PbS (space group Pnma) was studied in GW (G0W0@r²SCAN), where its calculated smallest direct band-gap energy E_g,dir equals 1.85 eV, its quasiparticle residue at the top of the valence band equals 0.76, its Z factor at the conduction band edge equals 0.80, its calculated band gap with SOC equals 1.41 eV and its calculated SOC-corrected minimum direct gap equals 1.41 eV. When PbS (NaCl type, Fm-3m) is measured, the band gap is 0.42 eV (300 K, direct). When PbS (rocksalt, Fm-3m) is measured, the smallest direct gap is 0.41 eV (300 K, direct).
A neutral vacancy on the Al sublattice (VAl) in InGa₂AlO₆ (space group R3̄, no. 148) (supercell of 40 atoms) was studied in DFT (PBEsol), where its M_tot per cell equals 3 Bohr magnetons and its largest local spin magnetic moment μ_spin equals 0.264 Bohr magnetons.
Within DFT (r2SCAN), BaMgCuSn2 (space group I-4m2) is found to have a size of the Mg NMR quadrupolar coupling C_Q of 3.51 MHz, a position of the highest-frequency peak in the magnesium NQR spectrum of 1.05 MHz, an electric field gradient V_zz at Cu of -0.69 ×10²¹ V/m², a η_Q(Cu) of 0.00, a size of the Cu NMR quadrupolar coupling C_Q of 3.65 MHz and a position of the highest-frequency peak in the copper NQR spectrum of 1.82 MHz.
Within DFT (r2SCAN), FeCo₂B(210) surface (space group Pnma, no. 62) is found to have a work function φ of 4.36 eV.
C₈H₁₈N₂O₄ (space group C2/m, no. 12) (at 4.5 GPa) was studied in DFT (LDA), where its calculated direct band gap equals 4.454 eV.
Within r²SCAN+rVV10, La₃TiBi₅(0001) surface (space group P6₃/mcm, no. 193) (terminated by a half-occupied layer of TiBi₂, with La₃Bi₃ beneath) is found to have a specific surface energy of 0.97 J/m2.
Within DFT (r2SCAN), Hf₂TiIrAu₂Al₃ (space group Amm2, no. 38) is found to have a nearest-neighbour Au–Al distance of 2.56 Å, a nearest-neighbour Ir–Al distance of 2.58 Å, a nearest-neighbour Ti–Ir distance of 2.64 Å and a nearest-neighbour Hf–Ir distance of 2.75 Å.
the cubic Cs₂ZrCl₆(111)/hexagonal Li₃P(0001) interface was studied in r²SCAN+rVV10, where its separation work equals 0.321 J/m2, its minimum atom–atom distance between film and substrate equals 2.54 Å and its interface dipole (ID) equals 0.102 eV.
Within DFT (r2SCAN), CaLaAg₄ (space group Imm2, no. 44) is found to have a size of the La NMR quadrupolar coupling C_Q of 16.9 MHz and a position of the highest-frequency peak in the lanthanum NQR spectrum of 3.58 MHz.
Within DFT (r2SCAN), Fr₂ZnF₄ (space group I4/mmm, no. 139) is found to have a formation energy from the elements of -2.78 eV/atom.
Within r²SCAN+rVV10, Ba₄PaN₄ (space group C2/m, no. 12) is found to have a calculated band gap E_g of 0.00 eV.
Within r²SCAN+rVV10, C12H8CdN8 (space group C2/c) is found to have a formation energy from the elements of 0.10 eV/atom.
Ir₂ZnGa₂ (space group P4/mbm, no. 127) was studied in DFT (r2SCAN), where its average Ir Bader charge equals -1.00 e, its average Zn Bader charge equals 0.52 e and its average Ga Bader charge equals 0.74 e.
Within DFT (r2SCAN), Cs₈AlO₄ (space group I4̄2m, no. 121) is found to have a density ρ of 2.78 g/cm³, a decomposition energy (negative if stable) of 76 meV/atom, a cohesion energy of 2.92 eV/atom and a DOS at the Fermi level of 0.31 per eV per atom.
V₃SnO₈ (space group Immm, no. 71) was studied in DFT (PBEsol) (remark: doubtful: the cell and its end members may not have kept one structure), where its enthalpy of mixing ΔH_mix from the P42/mnm end members SnO₂ and VO₂ equals 60.70 meV/atom.
Within DFT (r2SCAN), Sr₂Rh₅As₄ (space group Fmmm, no. 69) is found to have a nearest-neighbour Rh–As distance of 2.46 Å and a nearest-neighbour Sr–As distance of 3.28 Å.
LaMn₂Si₂B (space group P4/mmm, no. 123) was studied in DFT (r2SCAN), where its ρλ along the worst axis equals 23.3 ×10⁻¹⁶ Ω m² and its transport spin polarization P_t equals 16 %.
Within DFT (r2SCAN), SrB2O4 (space group Pbcn) (at 300 K) is found to have a cubic anharmonic force as a percentage of the harmonic force at classical thermal displacements of 13.
Y₂TiGaN (space group P4/mmm, no. 123) was studied in DFT (r2SCAN), where its ρλ along the worst axis equals 43.0 ×10⁻¹⁶ Ω m² and its transport spin polarization P_t equals -3 %.
Within hybrid DFT (HSE06), NaFe₂Cl₆ (space group C2, no. 5) is found to have a calculated smallest direct band-gap energy E_g,dir of 1.89 eV.
Within hybrid DFT (HSE06), LaYSe2 (space group R-3m) is found to have a calculated band gap E_g of 0.00 eV.
Rb₂LiInBi₂ (space group Ibam, no. 72) was studied in r²SCAN+rVV10, where its electric field gradient V_zz at Rb equals -1.45 ×10²¹ V/m², its η_Q(Rb) equals 0.06, its size of the Rb NMR quadrupolar coupling C_Q equals 4.69 MHz, its position of the highest-frequency peak in the rubidium NQR spectrum equals 2.35 MHz, its electric field gradient V_zz at Li equals -0.052 ×10²¹ V/m² and its η_Q(Li) equals 0.58.
MgTaCo₂ (space group Fm3̄m, no. 225) was studied in DFT (r2SCAN), where its magnitude of m_s(Co) with SOC equals 1.29 Bohr magnetons.
Within r²SCAN+rVV10, Cs₃HF₂ (space group P3̄m1, no. 164) is found to have an atomic volume of 27.6 Å³ per atom.
CuIn₅ (space group I4/mcm, no. 140) was studied in DFT (r2SCAN), where its L* equals 94, its a* equals 0.00, its CIELAB b* (+ yellow, − blue) equals 0.00 and its chroma in the CIE L*a*b* colour space equals 0.00.
Within DFT (r2SCAN), Ca₂Ni₃CuP₄ (space group P4̄m2, no. 115) is found to have an imaginary dielectric function ε_2 (interband only) at 0.5 eV of 55, an imaginary dielectric function ε_2 (interband only) at 0.75 eV of 40, an imaginary dielectric function ε_2 (interband only) at 1 eV of 36, an imaginary dielectric function ε_2 (interband only) at 1.25 eV of 22, an imaginary dielectric function ε_2 (interband only) at 1.5 eV of 13 and an imaginary dielectric function ε_2 (interband only) at 2 eV of 9.4.
Sr₂NpMoO₆ (space group P2₁/c, no. 14) was studied in r²SCAN+U, where its atomic volume equals 14.3 Å³ per atom.
Within DFT (r2SCAN), amorphous Ni61Au22B17 (remark: a learned potential made the glass; the alloy has partly unmixed; this method failed its lab check) is found to have a total thermal conductivity k (100 K) of 3.17 W m-1 K-1, a total thermal conductivity k (150 K) of 4.60 W m-1 K-1, a total thermal conductivity k (200 K) of 6.01 W m-1 K-1, a total thermal conductivity k (250 K) of 7.41 W m-1 K-1, a total thermal conductivity k (400 K) of 11.6 W m-1 K-1 and a total thermal conductivity k (500 K) of 14.4 W m-1 K-1.
Fe₄Pt₃Ni₂ (space group C2/m, no. 12) (lattice parameters set to Fe₄Pt₃Pd₂ values) was studied in DFT (PBEsol), where its mean density of states in a window of roughly ±0.2 eV centred on E_F equals 0.817 states/eV per atom, its spin polarization near E_F equals -58.37 % and its largest local spin magnetic moment μ_spin equals 2.936 Bohr magnetons.
A substitutional Si impurity at the Hf site (SiHf) in monoclinic HfO₂ (space group P2₁/c, no. 14) was studied in hybrid DFT (HSE06), where its (2+/0) CTL above the VBM equals 1.13 eV, its (2+/0) CTL below the CBM equals 4.59 eV, its (0/-) CTL above the VBM equals 4.52 eV and its (0/-) CTL below the CBM equals 1.20 eV.
Within hybrid DFT (HSE06), CrRhTaO₆ (space group P4₂nm, no. 102) is found to have a calculated band gap E_g of 0.75 eV.
Within DFT (r2SCAN), VNi5Ga4 (space group P4/mmm) is found to have an average Bader volume of V of 10.4 Å³, an average Bader volume of Ni of 12.4 Å³ and an average Bader volume of Ga of 11.8 Å³.